Computed values

compound, symmetry, method, "O* adsorption energy ΔE_ads (hybrid DFT, HSE06+D4) [eV]"
(111)-oriented Y2AuGe surface, Amm2, the study of adsorption in HSE06+D4 (starting from r2SCAN's structures), -1.70